- orthorhombic LaY$_{4}$Bi$_{5}$ (Immm, No. 71): r2SCAN+rVV10 real part of the dielectric function at 633 nm 10, Im(ε) at 633 nm 13
- tetragonal Ca$_{2}$CuIn$_{6}$Sn$_{2}$ (P4/mmm, No. 123): r2SCAN real part of the dielectric function at 633 nm -21, Im(ε) at 633 nm 24
- tetragonal Ba$_{2}$Ca$_{2}$Sb$_{2}$F (I4/mmm, No. 139): r2SCAN+rVV10 real part of the dielectric function at 633 nm 8.8, Im(ε) at 633 nm 3.9
- LaY2Sb3 (P-3m1): r2SCAN+rVV10 real part of the dielectric function at 633 nm 8.8, Im(ε) at 633 nm 12
- orthorhombic Hf$_{2}$Ga$_{3}$Al$_{3}$ (Pmmm, No. 47): r2SCAN real part of the dielectric function at 633 nm -4.8, Im(ε) at 633 nm 14
- orthorhombic La$_{4}$Rh$_{3}$Pt (Pmm2, No. 25): r2SCAN real part of the dielectric function at 633 nm 2.8, Im(ε) at 633 nm 25
- orthorhombic SrLaPdAg (Amm2, No. 38): r2SCAN real part of the dielectric function at 633 nm -2.6, Im(ε) at 633 nm 13
- monoclinic La$_{2}$RuAuIn (P2$_{1}$/m, No. 11): r2SCAN real part of the dielectric function at 633 nm -1.1, Im(ε) at 633 nm 23
- tetragonal HfZr$_{8}$ (I4/mmm, No. 139): r2SCAN real part of the dielectric function at 633 nm -5.1, Im(ε) at 633 nm 17
- tetragonal NbPd$_{6}$Zn (P4/mmm, No. 123): r2SCAN real part of the dielectric function at 633 nm 9.0, Im(ε) at 633 nm 39
- tetragonal Y$_{2}$IrAgC (P4/mmm, No. 123): r2SCAN real part of the dielectric function at 633 nm 2.6, Im(ε) at 633 nm 12
- hexagonal TiPtZn (P6$_{3}$/mmc, No. 194): r2SCAN real part of the dielectric function at 633 nm -5.2, Im(ε) at 633 nm 29
- hexagonal Nb$_{2}$V$_{3}$Rh (P6$_{3}$/mmc, No. 194): r2SCAN real part of the dielectric function at 633 nm 1.8, Im(ε) at 633 nm 33
- cubic TaVMoFe (F$\bar{4}$3m, No. 216): r2SCAN real part of the dielectric function at 633 nm -0.61, Im(ε) at 633 nm 30
- orthorhombic Ca$_{6}$Au$_{5}$Zn (Immm, No. 71): r2SCAN real part of the dielectric function at 633 nm -6.2, Im(ε) at 633 nm 3.6
- hexagonal Ba$_{3}$CaGa$_{3}$ (P6$_{3}$/mmc, No. 194): r2SCAN real part of the dielectric function at 633 nm 3.4, Im(ε) at 633 nm 18